Computed values

- wurtzite aluminum nitride, vacancy–calcium defect pair (V_Al–Ca_Al): DFT-r2SCAN (remark: Ca_Al–v_Al(+1) can rearrange into a lower defect; the host may rearrange around Ca_Al–v_Al(+1); Ca_Al–v_Al can rearrange into a lower defect; v_Al can rearrange into a lower defect) binding energy (positive if they attract) (Ca_Al(0) + v_Al(+1) → Ca_Al–v_Al(+1)) 1.39 eV
- monoclinic hafnia, niobium–nitrogen defect pair (Nb_Hf–N_O): DFT-r2SCAN (remark: N_O–Nb_Hf(+6) may not be converged; N_O(+5) may not be converged) binding energy (positive if they attract) (N_O(+5) + Nb_Hf(+1) → N_O–Nb_Hf(+6)) -0.96 eV